Computed values

Task: estimate the r2SCAN+rVV10 result for Bi₂Ta₁₃Na (P4/mmm).
Answer: mean surface energy of the equilibrium shape 0.93 J/m², share of the equilibrium shape on its main form of face 70 %, flatness of the equilibrium shape 4.36, elongation of the equilibrium shape 1, sphericity of the equilibrium shape 0.64 and formation energy of a 5 nm particle 0.199 eV per atom

Q: What does AM05 give for BaAs₃ (C2/m) (+2% uniaxial strain along [001], other dimensions held)?
A: The density of states within about 0.2 eV of the Fermi level is 0.120 states/eV per atom, the energy relative to the unstrained cell is 2.076 meV/atom and the uniaxial stress, positive in tension is 1.142 GPa.

Task: estimate the r2SCAN+rVV10 result for a neutral Se vacancy in Li2SnSe3 (Cc).
Answer: change of the net moment by a vacancy 0.00 μB

Task: estimate the DD-RSH-CAM with spin-orbit coupling result for Sc₂RbF₇ (Cmmm).
Answer: calculated excess of the least direct gap over the band gap by DD-RSH-CAM 0.04 eV

Task: estimate the r2SCAN result for Ga₄Au₃Sr₂Si₂ (Cmmm).
Answer: formation energy -0.5 eV per atom

Q: What does PET-OMAD-S (machine-learned potential) give for Y₃Sb₂Se (P3̄m1)?
A: The shear modulus (Hill average) is 35.09 GPa, the Young's modulus (Hill average) is 89.54 GPa, the elastic constant C11 is 111.2 GPa, the elastic constant C12 is 35.03 GPa, the elastic constant C13 is 53.45 GPa and the elastic constant C33 is 92.55 GPa.

Q: What does r2SCAN give for GaAgSiSe₄ (I4̄) (remark: signs depend on the cell's orientation)?
A: The second-harmonic coefficient (d14) is 33.1 pm/V and the second-harmonic coefficient (d31) is -11.6 pm/V.

As measured, undoped Al2SiO5 (andalusite, Pnnm) has a band gap of 9.2 eV (300 K, normal-incidence specular reflectance).
Task: estimate the HSE06 result for carbon at the oxygen position (site 4 of 4) in Al₂SiO₅ (Pnnm) (1 in 20).
Answer: calculated widest gap near the Fermi level 3.107 eV and calculated gap between filled and empty levels 2.444 eV

Q: What does HSE06 give for a hydrogen interstitial defect in TiZr₃Pb₄O₁₂ (P1) (remark: further charges may be stable)?
A: The transition level above valence band (+1/-1) is 3.32 eV and the transition level below conduction band (+1/-1) is 0.65 eV.

Q: What does r2SCAN give for TiCo4Ga3 (I4/mmm) (remark: metallic, and in good metals electrons carry most of the heat)?
A: The bulk over shear modulus is 1.76, the longitudinal sound speed is 6.05 km/s, the transverse sound speed is 3.44 km/s, the mean sound speed is 3.82 km/s, the Debye temperature is 497 K and the minimum lattice thermal conductivity is 1.4 W/(m K).

Task: estimate the r2SCAN result for BiFr₂P₂ (Fmmm).
Answer: formation energy -0.4 eV per atom

Task: estimate the PBEsol result for bixbyite In₂O₃ (-1.2% biaxial strain in the (001) plane) (remark: doubtful).
Answer: static dielectric constant 11

Q: What does r2SCAN give for Ba3ZnPtO6 (R-3c)?
A: The hole mass (in the ab plane) is 6.0 m_e and the hole mass (along c) is 1.3 m_e.

Task: estimate the PET-OMat-S (machine-learned potential) result for CdHg3TeSe3 (Cm).
Answer: volume 32 Å³ per atom

Task: estimate the r2SCAN with HSE06 band edges result for a vacancy on the oxygen sublattice in HfGe₂O₆ (C2/c) (site 8f at 0.13 0.49 0.95, in the growth that favours it most).
Answer: formation energy with Fermi level in mid gap 0.47 eV

Q: What does LDA give for half-Heusler SnAlLi?
A: The bulk modulus is 51 GPa.

Task: estimate the r2SCAN result for ZnMnSnSe4 (Imma).
Answer: quadrupole coupling size (Mn) 9.34 MHz, highest NQR line (Mn) 2.71 MHz, field gradient Vzz (Sn) -2.71 ×10²¹ V/m² and field gradient's asymmetry (Sn) 0.42

Task: estimate the r2SCAN result for Mo₃LaN₅ (P4/mmm).
Answer: formation energy -0.8 eV per atom

Task: estimate the PBEsol result for In₈IrLa₂ (P4/mmm) (-2% uniaxial strain along [110]).
Answer: density of states within about 0.4 eV of the Fermi level 0.398 states/eV per atom, energy relative to the unstrained cell 3.126 meV/atom and uniaxial stress, positive in tension -2.061 GPa

Task: estimate the r2SCAN with HSE06 band edges result for TaPd3 on GaAs(001) (remark: this method failed its lab check).
Answer: electron barrier 0.62 eV and hole barrier 0.60 eV

Task: estimate the r2SCAN+rVV10 result for iron at the cobalt position in CoCr₃Nb₂ (R3̄m) (1 in 4) (remark: doubtful: the cells may be in different spin or electronic states, so their differences needn't come from the stated change).
Answer: substitution energy -0.9 eV

Task: estimate the HSE06 result for boron at the silicon position adjacent to sulfur at the carbon position in 4H-SiC (remark: shallow levels aren't counted).
Answer: highest stable charge 1 e and lowest stable charge 0 e

Task: estimate the r2SCAN result for YScCSe (P-3m1).
Answer: electrons per atom (filled shells, Y 4d) 1.9, electrons per atom (filled shells, Sc 3d) 1.7, electrons per atom (filled shells, C 2p) 3.5, band centre from the Fermi level (filled shells, C 2p) -1.52 eV, electrons per atom (filled shells, Se 4p) 4.7 and band centre from the Fermi level (filled shells, Se 4p) -3.41 eV

Q: What does r2SCAN give for Cd₅HgO₆ (C2/m) (remark: with spin-orbit coupling)?
A: The energy above competing phases is 46 meV/atom.